Computed values

Q: What does r2SCAN meta-GGA give for the cerium arsenide CeAs [No. 225]?
A: The unit cell volume (Z = 4) is 225.8 Å³ and the volume per atom is 28.23 Å³.